r²SCAN with the coupling to phonons predicts that Zr3AlO in Cmcm has a Sommerfeld coefficient γ in r2SCAN, with any correction for spin-orbit coupling of 7.92 mJ/(mol K²). DFT (r2SCAN) predicts that W4Rh5Zn in P4/mmm has an absorption of a small sphere in water (400 to 700 nm) of 9.3 μm²/μm³ and an absorption of a small sphere in water (700 to 1350 nm) of 4.0 μm²/μm³. r²SCAN and PBEsol+U gives inverse spinel nickel thioindate in Imma an electronic permittivity of 8.73, an ionic permittivity of 5.15, a refractive index of 2.95, a birefringence of 0.096, a reflectance below the gap of 0.244 and an electronic polarisability of 25.2 Å³ per formula unit. DFT (r2SCAN) predicts that Zr6GaBi2 in P-62m has an elastic constant (C11) of 188 GPa, an elastic constant (C12) of 81.1 GPa, an elastic constant (C13) of 75.1 GPa, an elastic constant (C33) of 139 GPa and an elastic constant (C44) of 63.2 GPa. hybrid DFT (HSE06) predicts that MgPb4TeS3Se in Cm has a highest zone-centre vibration of the computed cell of 232.7 cm⁻¹ and an energy of mixing from MgPb4S4Se and MgPb4Te4Se in the C2/m structure of 24.69 meV/atom. r²SCAN+rVV10 predicts that amorphous Si94Sr6 oxynitride with 67% N (remark: a learned potential made the glass) has a harmonic heat capacity (500 K) of 0.902 J/(g K) and a harmonic heat capacity (600 K) of 0.966 J/(g K). r²SCAN+U gives Ba2CaFeO6 in Fm-3m an absorption of a small sphere in water (400 to 700 nm) of 10 μm²/μm³ and an absorption of a small sphere in water (700 to 1350 nm) of 2.8 μm²/μm³. DFT (r2SCAN) predicts that CdSb2 in Pna2_1 has a refractive indices for light polarised (along a) of 3.395, a refractive indices for light polarised (along b) of 3.486 and a refractive indices for light polarised (along c) of 3.532. r²SCAN with HSE06 band edges gives N incorporated on the S sublattice (N_S) in HgZnS2 in P-4m2 (under the most favorable growth conditions for the defect) a formation energy with Fermi level at valence band top (charge -1) of 4.45 eV. r²SCAN+rVV10 gives Mg2SnBr6 in P-31m an energy above hull of 35 meV/atom, a cohesive energy of 3.16 eV/atom, a density of 4.07 g/cm³ and a formation energy with spin-orbit coupling of -1.376 eV/atom. DFT (r2SCAN) predicts that CsV3O6(TeO3)2 in P6_3 has a nearest neighbours (V–O) of 1.65 Å, a nearest neighbours (Te–O) of 1.88 Å and a nearest neighbours (Cs–O) of 3.09 Å. hybrid DFT (HSE06) gives Sm on Mg's site in ordered inverse spinel Mg2TiO4 (site 4c at 0.25 0.25 0.38) (remark: further charges may be stable; 4f levels left out) a transition level above valence band (+1/0) of 4.43 eV and a transition level below conduction band (+1/0) of 0.80 eV. DFT (r2SCAN) predicts that Rb2Si4O9 in P6_3/m (temp. 600 K) has a median free path (heat carriers) of 3.0 nm, a median speed (heat carriers) of 3.0 km/s and a median lifetime (heat carriers) of 2.0 ps. r²SCAN+rVV10 predicts that CdInTeI in R3m has a density of 5.29 g/cm³, an energy above competing phases of 99 meV/atom and a cohesive energy of 2.39 eV/atom. DFT (r2SCAN) predicts that K4NaMg3F12 in Im-3m has a permittivity at 633 nm (ε1) of 1.6 and a permittivity at 633 nm (ε2) of 0.04. r²SCAN+rVV10 predicts that Cs2Ag2SeS in P2_1/m has a distance to the next valence band of 0.04 eV.